Compound & Symmetry & Case & Functional & Remark & Result \\
\hline
cubic diamond (carbon) & - & Al$_{C}$ center & r2SCAN with HSE06 band edges & - & unpaired electrons (charge +1) 2; unpaired electrons (charge 0) 1; unpaired electrons (charge -1) 0.00 \\
Ag1 Al1 S1 Se1 & Cc, no. 9 & V$_{S}$ center & r2SCAN with HSE06 band edges & - & unpaired electrons (charge +2) 0.00; unpaired electrons (charge 0) 0.00; unpaired electrons (charge -1) 1 \\
spinel Y$_2$MgSe$_4$ & - & V$_{Mg}$ center & r2SCAN+rVV10 with HSE06 band edges & - & unpaired electrons (charge -1) 1; unpaired electrons (charge -2) 0.00 \\
α-Al2O3 & R-3c & B on O's site & r2SCAN with HSE06 band edges & further charges may be stable & unpaired electrons (charge +3) 0.00; unpaired electrons (charge +2) 1; unpaired electrons (charge +1) 0.00; unpaired electrons (charge 0) 1; unpaired electrons (charge -1) 0.00; unpaired electrons (charge -2) 1 \\
SrGaAlS4 & P4/nbm & Mg on Al's site & r2SCAN with HSE06 band edges & further charges may be stable & unpaired electrons (charge 0) 1; unpaired electrons (charge -1) 0.00 \\
F5 Sr1 Y1 & C2/c, no. 15 & F$_{i}$ center & r2SCAN with HSE06 band edges & - & unpaired electrons (charge +1) 0.00; unpaired electrons (charge 0) 1; unpaired electrons (charge -1) 0.00 \\
Ir1 O6 Y3 & R$\bar{3}$, no. 148 & V$_{Ir}$ center, 3a site at (0, 0, 0) & r2SCAN with HSE06 band edges & further charges may be stable & unpaired electrons (charge -2) 1; unpaired electrons (charge -3) 0.00 \\
O8 P2 Sr1 Zr1 & P$\bar{1}$, no. 2 & Zr$_{Sr}$ center & r2SCAN with HSE06 band edges & further charges may be stable & unpaired electrons (charge +2) 0.00; unpaired electrons (charge +1) 1 \\
InAlN2 & Pna21 & Mg on In's site & r2SCAN with HSE06 band edges & further charges may be stable & unpaired electrons (charge 0) 1; unpaired electrons (charge -1) 0.00 \\
beta-Ca$_3$Al$_2$N$_4$ & - & Ca$_{Al}$ center & r2SCAN with HSE06 band edges & further charges may be stable & unpaired electrons (charge 0) 1; unpaired electrons (charge -1) 0.00 \\
zirconium molybdate & P$\bar{3}$m1, no. 164 & V$_{O}$ center, crystallographic site 2d, x/a = 1/3, y/b = 2/3, z/c = 0.62 & r2SCAN+rVV10 with HSE06 band edges & further charges may be stable; The perfect crystal gains by a distortion that a defect or a carrier set off in another calculation, so it is probably unstable at 0 K, and these numbers are for the undistorted form & unpaired electrons (charge +2) 0.00; unpaired electrons (charge +1) 1; unpaired electrons (charge 0) 0.00 \\
matlockite-type bismuth oxychloride & - & N$_{O}$ center & r2SCAN+rVV10 with HSE06 band edges & - & unpaired electrons (charge +2) 1; unpaired electrons (charge +1) 0.00; unpaired electrons (charge -1) 0.00 \\